First-principles data

[r2SCAN+U] BiFeO₅V [P-1]: elastic constant (C45) = 21.7 GPa, elastic constant (C46) = 1.8 GPa, elastic constant (C56) = 4.9 GPa
[r²SCAN] Al₅AsGaN₅ [R3]: bulk modulus = 167 GPa
[r²SCAN] AgAuInMg [F-43m]: reflectance (450 nm) = 79 %, reflectance (550 nm) = 71 %, reflectance (633 nm) = 68 %, reflectance (650 nm) = 68 %
[RPBE] Ag₂MoO₄ [Fd-3m]: static dielectric constant = 19; vs observed: static permittivity 8.08 (ceramic, microwave frequency, sintered at 450 °C)
[PBEsol] Pd5SnGe2 [I4/mcm]: bulk modulus = 164 GPa
[r²SCAN] Sc2O2S [P-3m1]: energy above hull = 7 meV/atom, cohesive energy = 6.67 eV/atom, density = 3.78 g/cm³
[r²SCAN] Cu₄NiY [P-6m2], (10-11) slab, a half layer of Cu termination above YCu₂ and, on the other side, a half layer of Cu termination above Cu and Ni: mean surface energy = 1.72 J/m², mean tensile surface stress averaged over directions = 1.4 N/m
[r2SCAN+DMFT at 600 K with a fixed double counting, paramagnetic] MoTi₂ [I4/mmm], double counting: fixed, bands: r2scan, kelvin: 600: paramagnet's gap by DMFT = 0.0 eV, mass enhancement by DMFT = 1.15, paramagnet's largest lasting local moment along one axis by DMFT = 0.16 μB, largest instantaneous local moment along one axis by DMFT = 1.71 μB
[HSE06 + spin-orbit coupling] cubic GaN, electrons: Seebeck coefficient at 900 K (doping 1e+18 per cm³) = -430 μV/K, Seebeck coefficient at 900 K (doping 1e+19 per cm³) = -238 μV/K, Seebeck coefficient at 900 K (doping 1e+20 per cm³) = -86 μV/K
[r²SCAN] LaSnSbO6 [P312], at 300 K: lattice thermal conductivity within one 100 nm grain (a) = 6.3 W/(m K), lattice thermal conductivity within one 100 nm grain (b) = 6.3 W/(m K), lattice thermal conductivity within one 100 nm grain (c) = 4.5 W/(m K)
[r2SCAN+rVV10] Pt3P4 [P21/c]: volume = 16 Å³ per atom
[r²SCAN] Mo₂Nb₃Ta₂ [C2/m]: nearest neighbours (Nb–Mo) = 2.75 Å, nearest neighbours (Ta–Mo) = 2.78 Å